Calculations on W12Si23Bi4As (P4/nmm) with DFT-r2SCAN yield a volume of the conventional unit cell of 1249 Å³ and a number of atoms in the cell of 80.
Calculations on O₂SSrZr (P4/mmm) with DFT-PBE yield a volume of the conventional unit cell of 90.92 Å³ and a number of atoms in the cell of 5.